| Compound | Symmetry | Functional | Remark | Result |
|---|---|---|---|---|
| TaWTe₄ | P-6m2, No. 187 | rev-vdW-DF2 | - | total spin moment per formula unit 0.00 μB |
| AlIrO₃ | Pc, No. 7 | r2SCAN meta-GGA | the magnetic order is undecided | magnetic moment per formula unit 0.09 μB |
| KNaFe₂O₄ | Pc, No. 7 | DFT (PBE) | - | net magnetic moment 0.00 μB per formula unit |
| Fe3CoB2 | Fmm2 | PBE+rVV10L | - | net magnetic moment 6.36 μB/formula unit |
| Cu₃Se₂S | P-6m2, No. 187 | r2SCAN meta-GGA | - | total spin moment per formula unit 0.00 μB |
| LaCo₁₂ | I4/mmm, No. 139 | r2SCAN meta-GGA | another spin order may be lower | net moment per formula unit 20.62 μB |
| In₂SiH₂Te₂ | Imm2, No. 44 | r2SCAN meta-GGA | - | net moment per formula unit 0.00 μB |
| RaCoOsO₆ | P312, No. 149 | r2SCAN+U | - | magnetic moment per formula unit 0.00 μB |
| Tl3Ag(SeO3)2 | P-3m1 | r2SCAN+rVV10 | - | magnetic moment per formula unit 0.00 μB |
| IrCoCuAl | F-43m, No. 216 | WC | another spin order may be lower | net magnetic moment 1.08 μB per formula unit |
| Ca₂BCF₃ | P4/nbm, No. 125 | r2SCAN+rVV10 | - | magnetic moment 0.00 μB per formula unit |
| Zn₃In₂N₄ | P3m1, No. 156 | r2SCAN meta-GGA | - | magnetic moment per formula unit 0.00 μB |
| WCo₄Al | F-43m, No. 216 | PBEsol+SOC | doubtful; another spin order may be lower | net magnetic moment 1.30 μB per formula unit |
| Li₁₃Co₆FeO₂₀ | Cm, No. 8 | r2SCAN+U | the magnetic order is undecided | magnetic moment 0.00 μB per formula unit |
| Co₆BSn₂ | Fm-3m, No. 225 | DFT (PBEsol) | other calculations of this phase find no net moment | total magnetic moment 0.60 μB per formula unit |
| Hg2Te | Cmcm | r2SCAN+rVV10 | - | total spin moment 0.00 μB/formula unit |